{"compound": "FeAsS", "space_group": "P21/c", "method": "derived from DFT (r2SCAN)", "band gap of the r2SCAN run from which G0W0 starts [eV]": 0.83}